compound & space group & method & result \\
\hline
SnGe & F-43m & SevenNet-0 (machine-learned potential) & cell volume V 240.0 Å³; number of formula units Z 4 \\
MgRh2Te4 & C2/m & DFT (r2SCAN) & cell volume V (14 atoms) 366.0 Å³ \\
CuSSbTe & Pnma & vdW-DF3-opt2 & volume of the unit cell 398.9 Å³; number of formula units Z 4; volume per atom 24.93 Å³ \\
MgS2Zn & Cm & hybrid DFT (HSE06) & cell volume 340.9 Å³; number of formula units Z 4 \\
B3V2 & Cmcm & r²SCAN+rVV10 & unit cell volume 164.0 Å³; number of atoms in the cell 20 \\
AgAuSe2 & C2/m & r²SCAN+rVV10 & cell volume V (Z = 2) 178.2 Å³ \\
NaSrTmCl6 & P-31c & r²SCAN+rVV10 & volume of the unit cell 502.9 Å³; number of formula units Z 2 \\
BiCa2O6Ru & Fm-3m & DFT (PBEsol) & volume of the unit cell (40 atoms) 567.8 Å³; volume per atom 14.19 Å³ \\
SmFe2SiC & Cmcm & DFT (r2SCAN) & cell volume (20 atoms) 281.4 Å³ \\
Mg5S4Te & I-4m2 & DFT (r2SCAN) & unit-cell volume 492.3 Å³; number of formula units Z 2; volume per atom 24.62 Å³ \\
C4HfMoSi2 & P3m1 & hybrid DFT (HSE06) & unit cell volume 97.95 Å³; number of formula units Z 1 \\
Ti5O7 & C2/m & DFT (r2SCAN) & cell volume V 243.4 Å³; number of atoms in the cell 24; volume per atom 10.14 Å³ \\
Au3Ba2Si & Imm2 & r²SCAN+rVV10 & cell volume V 328.4 Å³; number of atoms in the cell 12 \\
Pt & Fm-3m & MEAM (force field) & cell volume V (4 atoms) 60.12 Å³ \\
AlAs2Ga5Sb4 & P3m1 & DFT (r2SCAN) & unit cell volume 323.2 Å³; number of formula units Z 1; volume per atom 26.93 Å³ \\
orthorhombic perovskite terbium scandate & - & optB86b-vdW & unit cell volume 246.0 Å³; number of atoms in the cell 20 \\